DFT results

With r²SCAN, we obtain for LiTaIr₂ (Fm3̄m, No. 225) an energy above hull of 0.0 meV/atom, a cohesive energy of 6.62 eV/atom, a states at Fermi level of 0.05 per eV per atom, an unenhanced Sommerfeld coefficient of 0.52 mJ/(mol K²), a density of 16.62 g/cm³ and a formation energy with spin-orbit coupling of -0.674 eV/atom.
Calculations on Sc₃Fe (Immm, No. 71) with r²SCAN yield an energy above hull of 123 meV/atom, a cohesive energy of 4.13 eV/atom, a states at Fermi level of 0.81 per eV per atom, an unenhanced Sommerfeld coefficient of 7.64 mJ/(mol K²) and a density of 3.86 g/cm³.
Calculations on NbNiB₂ (Pnma, No. 62) with r²SCAN yield an energy above hull of 0.0 meV/atom, a cohesive energy of 6.54 eV/atom, a states at Fermi level of 0.23 per eV per atom, an unenhanced Sommerfeld coefficient of 2.20 mJ/(mol K²) and a density of 7.52 g/cm³.
With r²SCAN, we obtain for NbMn₃B₂ (P6/mmm, No. 191) an energy above hull of 217 meV/atom, a cohesive energy of 4.97 eV/atom, a states at Fermi level of 0.52 per eV per atom, an unenhanced Sommerfeld coefficient of 7.32 mJ/(mol K²) and a density of 7.19 g/cm³.
With r²SCAN, we obtain for MnRh₁₄Cu (P4/mmm, No. 123) an energy above hull of 34 meV/atom, a cohesive energy of 5.24 eV/atom, a states at Fermi level of 1.26 per eV per atom, an unenhanced Sommerfeld coefficient of 47.4 mJ/(mol K²) and a density of 11.87 g/cm³.
With r²SCAN, we obtain for ordered CaCu₂As₁.₅P₀.₅ (P4̄m2, No. 115) an energy above hull of 40 meV/atom, a cohesive energy of 3.75 eV/atom, a states at Fermi level of 0.32 per eV per atom, an unenhanced Sommerfeld coefficient of 3.80 mJ/(mol K²) and a density of 5.71 g/cm³.
Calculations on Mg₃Ir₂PdIn₃ (P6̄2m, No. 189) with r²SCAN yield an energy above hull of 79 meV/atom, a cohesive energy of 3.79 eV/atom, a states at Fermi level of 0.36 per eV per atom, an unenhanced Sommerfeld coefficient of 7.65 mJ/(mol K²), a density of 9.33 g/cm³ and a formation energy with spin-orbit coupling of -0.372 eV/atom.
Calculations on ordered TiTa₁.₅Nb₀.₅ (P2₁/m, No. 11) with r²SCAN yield an energy above hull of 62 meV/atom, a cohesive energy of 6.55 eV/atom, a states at Fermi level of 1.39 per eV per atom, an unenhanced Sommerfeld coefficient of 9.81 mJ/(mol K²), a density of 11.36 g/cm³ and a formation energy with spin-orbit coupling of 0.053 eV/atom.
Calculations on Y2Ir3Zn (R-3m) with r²SCAN yield an energy above hull of 27 meV/atom, a cohesive energy of 5.96 eV/atom, a states at Fermi level of 0.64 per eV per atom, an unenhanced Sommerfeld coefficient of 9.00 mJ/(mol K²), a density of 12.81 g/cm³ and a formation energy with spin-orbit coupling of -0.782 eV/atom.
With r²SCAN, we obtain for Ca₂Zn₁₅Ga₂ (R3̄m, No. 166) an energy above hull of 38 meV/atom, a cohesive energy of 1.89 eV/atom, a states at Fermi level of 0.22 per eV per atom, an unenhanced Sommerfeld coefficient of 10.1 mJ/(mol K²) and a density of 6.56 g/cm³.
Calculations on AgHgBr₄ (C2/m, No. 12) with r2SCAN+rVV10 yield an energy above hull of 32 meV/atom, a cohesive energy of 2.03 eV/atom, a states at Fermi level of 0.38 per eV per atom, an unenhanced Sommerfeld coefficient of 5.34 mJ/(mol K²), a density of 6.10 g/cm³ and a formation energy with spin-orbit coupling of -0.390 eV/atom.
With r²SCAN, we obtain for rock-salt ThC (Fm-3m) an energy above hull of 0.0 meV/atom, a cohesive energy of 7.19 eV/atom, a states at Fermi level of 0.40 per eV per atom, an unenhanced Sommerfeld coefficient of 1.86 mJ/(mol K²), a density of 10.51 g/cm³ and a formation energy with spin-orbit coupling of -0.438 eV/atom. Experimentally, it has a cohesive energy of 7.35 eV per atom (cubic, atomization energy from thermochemical data at 298 K), a Sommerfeld coefficient of 2.92 mJ/(mol K²), a density of 10.67 g/cm³ (cubic, theoretical) and a formation enthalpy of -29.6 kcal/mol (298.15 K, combustion calorimetry).